We ran r²SCAN+U on MnGeTeO6 in P312 (at 300 K) and found that its lattice thermal conductivity within one 100 nm grain (a) is 8.4 W/(m K), its lattice thermal conductivity within one 100 nm grain (b) is 8.4 W/(m K) and its lattice thermal conductivity within one 100 nm grain (c) is 3.9 W/(m K). We ran r2SCAN meta-GGA on Cu2ZnSnSe2S2 in Fmm2 (at 300 K) and found that its lattice thermal conductivity within one 100 nm grain (a) is 3.1 W/(m K), its lattice thermal conductivity within one 100 nm grain (b) is 3.4 W/(m K) and its lattice thermal conductivity within one 100 nm grain (c) is 2.4 W/(m K).